Calculated properties

Nb4WMn5 [P4/mmm] was studied in DFT-r2SCAN, where its interband part of Im ε(ω) at a photon energy of 0.5 eV equals 21, its interband part of Im ε(ω) at a photon energy of 0.75 eV equals 18, its interband part of Im ε(ω) at a photon energy of 1 eV equals 24, its interband part of Im ε(ω) at a photon energy of 1.25 eV equals 28, its interband part of Im ε(ω) at a photon energy of 1.5 eV equals 36 and its interband part of Im ε(ω) at a photon energy of 2 eV equals 47.